Computed values

Task: estimate the MS-PBEl result for a SnGeTe₃(010) slab (Ima2, #46) (18.9 Å thick film) (remark: doubtful).
Answer: density of states within about 0.2 eV of the Fermi level 0.198 states/eV per atom

Task: estimate the r2SCAN result for tungsten.
Answer: plasma energy 7.5 eV, root mean square Fermi speed 0.97 ×10⁶ m/s, states of both spins at Fermi level 0.37 per eV per atom, electron phonon coupling lambda 0.26, transport electron phonon coupling 0.26 and phonon energy below which half of the transport coupling lies 20 meV
When it is measured, the plasma energy is 6.4 eV and the electron–phonon coupling constant is 0.28 (by McMillan's formula).

Q: What does r2SCAN + spin-orbit coupling give for holes in the valence band of CaSn₄Te₅ (Immm, #71) (remark: The undoped crystal's own electrons and holes change the coefficient by 10 μV/K or more up to 10¹⁸ per cm³ at 600 K and up to 10¹⁹ at 900 K, and the second set's often at heavier doping and lower temperature too. Those values hang on the gap, and on giving electrons and holes the same relaxation time. r2SCAN usually makes a gap too narrow. HSE06 gives these bands a gap of 0.40 eV)?
A: The Seebeck coefficient at 900 K (doping 1e+18 per cm³) is 83 μV/K, the Seebeck coefficient at 900 K (doping 1e+19 per cm³) is 239 μV/K, the Seebeck coefficient at 900 K (doping 1e+20 per cm³) is 200 μV/K and the Seebeck coefficient at 900 K (doping 1e+21 per cm³) is 85 μV/K.

Task: estimate the r2SCAN+U result for Li₄NiFe₃(PO₄)₄ (Pm, #6).
Answer: magnetic moment 0.1 μB per atom

Q: What does PBEsol give for PbMn2O6 (P-31m) (remark: not the ground state)?
A: The bulk modulus is 111 GPa.

Task: estimate the r2SCAN result for Ti₅ZnTl₂ (I4/mmm, #139).
Answer: density 8.212 g/cm³, mean distance to the nearest neighbour 2.862 Å, lattice constant a 4.121 Å, lattice constant c 16.99 Å and mean distance from the Tl site to its 12 nearest neighbours 3.024 Å

Task: estimate the r2SCAN+U result for Sr₂InWO₆ (P2₁/c, #14).
Answer: energy above hull 34 meV/atom and density 7.09 g/cm³

Q: What does r2SCAN+rVV10 shifted to the HSE06 gap give for C6H8Cu2I2N2 (P-1)?
A: The onset of direct absorption at 1 per μm is 3.03 eV, the calculated onset above band gap is 0.07 eV, the onset of direct absorption at 10 per μm is 4.06 eV, the direct absorption at 589 nm is 0.00 per μm and the efficiency of an ideal solar cell 0.5 μm thick by direct absorption is 3.6 %.

Task: estimate the r2SCAN+rVV10 with HSE06 band edges result for Sb replacing Se in AlSiSe₃ (P-31m, #162).
Answer: transition level above valence band (+1/0) 1.13 eV, transition level below conduction band (+1/0) 1.38 eV, transition level above valence band (0/-1) 1.53 eV and transition level below conduction band (0/-1) 0.98 eV

Q: What does r2SCAN+U+rVV10 give for MnInBr₂Cl (P2₁/m, #11)?
A: The energy above hull is 45 meV/atom and the density is 4.14 g/cm³.

Q: What does HSE06 give for a film, in (010) orientation, of magnesium telluride (~14 Å thick, outermost Te replaced by Se)?
A: The electron affinity is 3.3 eV.

Q: What does r2SCAN give for MgAg14Ga (Amm2)?
A: The mean Bader charge (Mg) is 1.57 e, the mean Bader charge (Ag) is -0.11 e and the mean Bader charge (Ga) is -0.04 e.

Task: estimate the HSE06 + spin-orbit coupling result for electrons in the conduction band of Th₂B₂C₃ (Pnnm, #58).
Answer: Seebeck coefficient at 600 K (doping 1e+18 per cm³) -21 μV/K, Seebeck coefficient at 600 K (doping 1e+19 per cm³) -21 μV/K, Seebeck coefficient at 600 K (doping 1e+20 per cm³) -21 μV/K and Seebeck coefficient at 600 K (doping 1e+21 per cm³) -21 μV/K

Task: estimate the LDA result for half-Heusler YNiBi (F-43m) (remark: doubtful: the gap is so narrow that the bands may be inverted).
Answer: electron effective mass 0.69 electron masses

Q: What does r2SCAN give for cobalt disulfide (Pa-3, #205)?
A: The states at the Fermi level per eV per atom of its element (Co 3d) is 0.48 and the states at the Fermi level per eV per atom of its element (S 3p) is 0.22.

Q: What does r2SCAN give for VMn2As (Fm-3m)?
A: The calculated band gap is 0.0 eV.